Calculations on hole transport in Ta2PdSe6 in C2/m, no. 12 with r2SCAN + spin-orbit coupling (remark: The undoped crystal's own electrons and holes change the coefficient by 10 μV/K or more up to 10²⁰ per cm³ at 300 K, up to 10²⁰ at 600 K and up to 10²¹ at 900 K, and the second set's often at heavier doping and lower temperature too. Those values, of which some even have their sign reversed, hang on the overlap, and on giving electrons and holes the same relaxation time. r2SCAN can close a real gap) yield a highest power factor normalised by the relaxation time at 300 K of 0.54 ×10¹⁰ W/(m K² s), a highest power factor normalised by the relaxation time at 600 K of 0.41 ×10¹⁰ W/(m K² s) and a highest power factor normalised by the relaxation time at 900 K of 0.65 ×10¹⁰ W/(m K² s).
Calculations on electrons in Sr2MgWO6 in I4/m with r2SCAN + spin-orbit coupling yield a highest power factor normalised by the relaxation time at 300 K of 25 ×10¹⁰ W/(m K² s), a highest power factor normalised by the relaxation time at 600 K of 47 ×10¹⁰ W/(m K² s) and a highest power factor normalised by the relaxation time at 900 K of 53 ×10¹⁰ W/(m K² s).
Calculations on hole transport in GeSb2Se4 in R-3m, no. 166 with r2SCAN + spin-orbit coupling (remark: The undoped crystal's own electrons and holes change the coefficient by 10 μV/K or more up to 10¹⁹ per cm³ at 600 K and up to 10¹⁹ at 900 K, and the second set's often at heavier doping and lower temperature too. Those values hang on the gap, and on giving electrons and holes the same relaxation time. r2SCAN usually makes a gap too narrow. HSE06 gives these bands a gap of 0.30 eV) yield a highest power factor normalised by the relaxation time at 300 K of 18 ×10¹⁰ W/(m K² s) and a highest power factor normalised by the relaxation time at 600 K of 49 ×10¹⁰ W/(m K² s).
With r2SCAN + spin-orbit coupling, we obtain for holes in AgZnInTe3 in Cm (remark: The undoped crystal's own electrons and holes change the coefficient by 10 μV/K or more up to 10¹⁸ per cm³ at 600 K and up to 10¹⁹ at 900 K, and the second set's often at heavier doping and lower temperature too. Those values hang on the gap, and on giving electrons and holes the same relaxation time. r2SCAN usually makes a gap too narrow. HSE06 gives these bands a gap of 0.87 eV) a (PF/τ)_max (300 K, abs(S) ≥ 100 μV/K) of 6.8 ×10¹⁰ W/(m K² s).
With HSE06 + spin-orbit coupling, we obtain for holes in LiLa2NbO6 in P21/c a highest power factor normalised by the relaxation time at 300 K of 20 ×10¹⁰ W/(m K² s), a highest power factor normalised by the relaxation time at 600 K of 20 ×10¹⁰ W/(m K² s) and a highest power factor normalised by the relaxation time at 900 K of 19 ×10¹⁰ W/(m K² s).
With r2SCAN + spin-orbit coupling, we obtain for hole transport in BaCa2MgSi2O8 in P-3, no. 147 (remark: The holes are so heavy that they may hop rather than move in bands, which the calculation assumes) a highest power factor normalised by the relaxation time at 300 K of 15 ×10¹⁰ W/(m K² s), a highest power factor normalised by the relaxation time at 600 K of 19 ×10¹⁰ W/(m K² s) and a highest power factor normalised by the relaxation time at 900 K of 20 ×10¹⁰ W/(m K² s).
With r2SCAN + spin-orbit coupling, we obtain for conduction electrons in calcium-ferrite-type CaGa2O4 a highest power factor normalised by the relaxation time at 300 K of 2.4 ×10¹⁰ W/(m K² s), a highest power factor normalised by the relaxation time at 600 K of 6.5 ×10¹⁰ W/(m K² s) and a highest power factor normalised by the relaxation time at 900 K of 12 ×10¹⁰ W/(m K² s).
With r2SCAN + spin-orbit coupling, we obtain for electrons in InAlSnF6 in Cm a (PF/τ)_max (300 K, abs(S) ≥ 100 μV/K) of 6.0 ×10¹⁰ W/(m K² s).
Calculations on conduction electrons in InAl3As4 in P-43m, no. 215 with HSE06 + spin-orbit coupling yield a highest power factor normalised by the relaxation time at 300 K of 10 ×10¹⁰ W/(m K² s), a highest power factor normalised by the relaxation time at 600 K of 40 ×10¹⁰ W/(m K² s) and a highest power factor normalised by the relaxation time at 900 K of 86 ×10¹⁰ W/(m K² s).
With r2SCAN + spin-orbit coupling, we obtain for hole transport in BaGe2As2 in P4_2mc, no. 105 (remark: The undoped crystal's own electrons and holes change the coefficient by 10 μV/K or more up to 10¹⁸ per cm³ at 600 K and up to 10¹⁹ at 900 K, and the second set's often at heavier doping and lower temperature too. Those values hang on the gap, and on giving electrons and holes the same relaxation time. r2SCAN usually makes a gap too narrow. HSE06 gives these bands a gap of 0.69 eV) a highest power factor normalised by the relaxation time at 300 K of 2.1 ×10¹⁰ W/(m K² s), a highest power factor normalised by the relaxation time at 600 K of 5.6 ×10¹⁰ W/(m K² s) and a highest power factor normalised by the relaxation time at 900 K of 9.6 ×10¹⁰ W/(m K² s).
Calculations on electrons in monoclinic NiP2 in C2/c with r2SCAN + spin-orbit coupling (remark: The undoped crystal's own electrons and holes change the coefficient by 10 μV/K or more up to 10¹⁸ per cm³ at 600 K and up to 10¹⁹ at 900 K, and the second set's often at heavier doping and lower temperature too. Those values hang on the gap, and on giving electrons and holes the same relaxation time. r2SCAN usually makes a gap too narrow) yield a highest power factor normalised by the relaxation time at 300 K of 16 ×10¹⁰ W/(m K² s), a highest power factor normalised by the relaxation time at 600 K of 49 ×10¹⁰ W/(m K² s) and a highest power factor normalised by the relaxation time at 900 K of 89 ×10¹⁰ W/(m K² s).
Calculations on electrons in Na7Al3O8 in P-1 with HSE06 + spin-orbit coupling yield a highest power factor normalised by the relaxation time at 300 K of 2.7 ×10¹⁰ W/(m K² s), a highest power factor normalised by the relaxation time at 600 K of 7.7 ×10¹⁰ W/(m K² s) and a highest power factor normalised by the relaxation time at 900 K of 14 ×10¹⁰ W/(m K² s).